Computed values

Task: estimate the r²SCAN result for Sc8RhPt2 in C2/m, No. 12.
Answer: density of states at the Fermi level with spin-orbit coupling 0.80 per eV per atom and cohesive energy with SOC 5.10 eV/atom

Task: estimate the LDA result for RbKS in Pnma.
Answer: reciprocal of the direction-averaged inverse hole effective mass 1.415 m₀

Task: estimate the r²SCAN result for Sr3Al3TaSi2O14 in P321 (remark: signs depend on the cell's orientation).
Answer: electro-optic tensor element r11 0.71 pm/V and electro-optic tensor element r41 -0.04 pm/V

Q: What does GGA-PBEsol give for BaIn3 in Pm-3m, No. 221?
A: The softest optical mode frequency at q = 0 (negative if unstable) is 44.78 cm^-1.

Task: estimate the r²SCAN+rVV10 result for Rb2ThCl8 in C2/m, No. 12.
Answer: electric field gradient Vzz at Rb -3.28 ×10²¹ V/m², quadrupole asymmetry parameter for rubidium 0.88, Rb quadrupolar coupling constant CQ (absolute value) 10.6 MHz, maximum rubidium nuclear quadrupole resonance (NQR) frequency 5.94 MHz, electric field gradient Vzz at Th 15.9 ×10²¹ V/m² and quadrupole asymmetry parameter for thorium 0.66

Q: What does r²SCAN+rVV10 give for Hg2TeO3 in Pma2, No. 28?
A: The average Bader volume of Hg is 26.2 Å^3, the average Bader volume of Te is 20.8 Å^3 and the average Bader volume of O is 14.5 Å^3.

Q: What does r²SCAN give for CaLuGaO4 in Pnma?
A: The effective electron mass in the b direction is 0.40 m₀, the electron effective mass along [100] is 0.43 m₀ and the me* along c is 0.44 m₀.

Q: What does PET-OMAD-S (machine-learned potential) give for MgBeSe2 in I-42d, No. 122?
A: The bulk modulus B0 is 59 GPa.

Task: estimate the r²SCAN result for Hf2RhCu3 in P4mm, No. 99.
Answer: softest optical mode frequency at q = 0 (negative if unstable) 75.29 cm^-1

Q: What does r²SCAN give for MgHfF6 in Fm-3m, No. 225?
A: The volume is 15.7 Å3/atom.

Q: What does revTPSS give for Pb2CaMoO6 in C2/m, No. 12 (remark: doubtful: it includes the strain energy of another functional's geometry)?
A: The heat of formation is -1.89 eV/atom.

Task: estimate the r²SCAN result for SrAlF6 in R-3m, No. 166.
Answer: calculated band gap Eg 0.00 eV

Task: estimate the SevenNet-l3i5 (machine-learned potential) result for Nb5MoRu4 in P4/mmm, No. 123.
Answer: heat of formation -0.19 eV/atom

Q: What does r²SCAN give for Rb2Li3AlO4 in Ibam, No. 72?
A: The Al–O nearest-neighbor distance is 1.78 Å, the Li–O nearest-neighbor distance is 1.94 Å and the Rb–O nearest-neighbor distance is 3.06 Å.

Task: estimate the PBE+U result for rock-salt SmTe in Fm-3m (4f electrons in the valence).
Answer: elastic stiffness constant C33 81.5 GPa, elastic stiffness constant C44 15.2 GPa and elastic stiffness constant C66 15.2 GPa

Q: What does r²SCAN+rVV10 give for SbF5 in C2/c, No. 15?
A: The heat of formation is -2.43 eV/atom.

Q: What does r²SCAN give for Y2Cu2Ge3 in Cmcm, No. 63?
A: The real relative permittivity (n² − k²) at 633 nm is 8.5 and the ε2 at 633 nm is 19.

Task: estimate the r²SCAN+rVV10 result for Si2Te3 in P-31m, No. 162 (for T = 600 K).
Answer: ω at 50% κph accumulation (100 nm grains) 39 cm^-1 and ω at 90% κph accumulation (100 nm grains) 68 cm^-1

Q: What does r²SCAN give for CoGe in Pnma, No. 62?
A: The largest site-resolved magnetic moment is 1.03 μB, the magnetic polarization J is 0.00 T and the energy of the lowest non-ferromagnetic order relative to the ferromagnetic state is -55.2 meV per magnetic atom.

Q: What does r²SCAN with HSE06 band edges give for Zn-site Li (Li_Zn) in BaZnF4 in Cmc2_1, No. 36 (at the allowed chemical potentials that minimize its formation energy) (remark: further charges may be stable)?
A: The formation energy at the VBM for charge state -1 is 2.24 eV.

Task: estimate the r²SCAN result for BaP4O11 in P2_1/c, No. 14.
Answer: electric field gradient Vzz at Ba 15.2 ×10²¹ V/m², quadrupole asymmetry parameter for barium 0.93, Ba quadrupolar coupling constant CQ (absolute value) 86.9 MHz and maximum barium nuclear quadrupole resonance (NQR) frequency 49.4 MHz

Task: estimate the r²SCAN result for CsTcO4 in Pnma, No. 62.
Answer: first-order pressure coefficient of the electronic gap 8.5 meV/GPa, calculated slope of Eg versus the natural logarithm of volume -0.13 eV, calculated slope of the minimum direct gap vs. ln(V/V0) -0.12 eV and K 15.6 GPa

Task: estimate the r²SCAN result for milotaite (PdSbSe).
Answer: Sb–Se nearest-neighbor distance 2.65 Å and Pd–Se nearest-neighbor distance 2.66 Å

Q: What does HSE give for SrGeAs2O8 in C2/m (on the lattice of BaGeAs2O8)?
A: The calculated minimum vertical band gap is 4.933 eV.